Computed values

beta-Sn (I41/amd) / r²SCAN / volume of the unit cell (4 atoms): 110.3 Å³ / volume per atom: 27.58 Å³
PbZnTe2 (R3m) / rVV10 / volume of the unit cell (hexagonal axes, 12 atoms): 429.6 Å³